Computed values

formula, space group, theory, result
Cu5P2, Ibam, r2SCAN meta-GGA, unit cell volume (28 atoms) 346.7 Å³
Cd3SnSe4, I-42m, r2SCAN meta-GGA, unit cell volume (Z = 2) 496.5 Å³; volume per atom 31.03 Å³
ZnCdSSe, P3m1, DFT (PBEsol), unit-cell volume 93.83 Å³; number of formula units Z 1
δ-VN, -, rSCAN, cell volume 68.99 Å³; number of atoms in the cell 8
Sn2Bi2Te2S3, P-3m1, r²SCAN+rVV10, unit-cell volume (9 atoms) 256.0 Å³
Ti2Se, P-3m1, DFT (PBEsol), volume of the unit cell 51.52 Å³; number of atoms in the cell 3; volume per atom 17.17 Å³
Sr2NH, R-3m, r2SCAN meta-GGA, cell volume V (hexagonal axes) 237.5 Å³; number of atoms in the cell 12
Tc4CeP2, Cmmm, DFT (PBE), unit-cell volume 222.9 Å³; number of atoms in the cell 14; volume per atom 15.92 Å³
W2MoSi6, C222, DFT (PBEsol), unit-cell volume 239.0 Å³; number of formula units Z 2; volume per atom 13.28 Å³
Al2In3P5, C2/m, r2SCAN meta-GGA, unit cell volume 377.4 Å³; number of formula units Z 2
Ti4AlC2Sn, P-6m2, PET-OMat-S (machine-learned potential), unit cell volume 116.3 Å³; number of atoms in the cell 8
Cd2CaSr, Fm-3m, r2SCAN meta-GGA, volume of the unit cell 486.3 Å³; number of formula units Z 4
Ni2Se3, R-3, PET-OMat-S (machine-learned potential), "conventional cell volume (hexagonal axes, 30 atoms) 522.3 Å³"
L11 CuNi, -, EAM (force field), "volume of the conventional unit cell (hexagonal axes, 6 atoms) 67.94 Å³"
Hf3Ge3N8, R-3m, OFR2, "cell volume (hexagonal axes, Z = 3) 489.7 Å³"
CuK2CsSi4, Ama2, DFT (PBEsol), unit cell volume (32 atoms) 983.7 Å³
Rh2SrGeP, I4mm, DFT (PBEsol), conventional cell volume 176.0 Å³; number of atoms in the cell 10; volume per atom 17.60 Å³
RhIr3CaBa, R-3m, SG4, unit cell volume (hexagonal axes) 667.7 Å³; number of formula units Z 6; volume per atom 18.55 Å³
In6Ga4Te25, P4/m, r²SCAN+rVV10, volume of the unit cell 2326 Å³; number of formula units Z 2; volume per atom 33.23 Å³
Au2AgCu, P4/mmm, DFT-LDA, cell volume 60.04 Å³; number of atoms in the cell 4
CdCs30Ge32, P2, HSEsol, unit-cell volume (63 atoms) 2489 Å³
AlTlPAs, Pmn21, PET-OMat-S (machine-learned potential), unit-cell volume 204.8 Å³; number of atoms in the cell 8; volume per atom 25.60 Å³
MoTi3Si3Ge, Pm, PET-MAD-S 1.6 (machine-learned potential), volume of the unit cell (Z = 1) 121.2 Å³; volume per atom 15.15 Å³
ULa2Tl3Te6, C2/m, r²SCAN+rVV10, cell volume V 884.4 Å³; number of formula units Z 2
NbTa3C2, Pm, PET-OMAD-S (machine-learned potential), cell volume V 81.89 Å³; number of formula units Z 1
AlGaGd2O6, R3, MACE-MPA-0 (machine-learned potential), "cell volume (hexagonal axes, 30 atoms) 364.6 Å³"
InBiNa2Te4, P2/m, r²SCAN+rVV10, cell volume V 248.2 Å³; number of atoms in the cell 8
Sc3BSn, Pm-3m, r2SCAN meta-GGA, volume of the unit cell 100.8 Å³; number of atoms in the cell 5
Fe2Sr2NaN3, Cc, r2SCAN meta-GGA, unit cell volume (Z = 4) 523.1 Å³; volume per atom 16.35 Å³
AgNaCl2, P3m1, DFT (PBEsol), unit cell volume 252.2 Å³; number of atoms in the cell 12; volume per atom 21.02 Å³
KNpVBr6, P-31c, r²SCAN+U+rVV10, unit cell volume (18 atoms) 611.3 Å³
Ni2Ti, Fd-3m, SevenNet-0 (machine-learned potential), volume of the unit cell 304.4 Å³; number of atoms in the cell 24